We ran r²SCAN on LaNi3Pd2 (space group P6/mmm) and found that its stiffness coefficient c11 is 205 GPa, its stiffness coefficient c12 is 116 GPa, its stiffness coefficient c13 is 88.5 GPa, its stiffness coefficient c33 is 237 GPa and its stiffness coefficient c44 is 53.0 GPa.

We ran r²SCAN on Y3NpPu2N6 (space group C2/m) and found that its average QTAIM charge of Y is 1.90 e, its average QTAIM charge of Np is 1.85 e, its average QTAIM charge of Pu is 1.73 e and its average QTAIM charge of N is -1.83 e.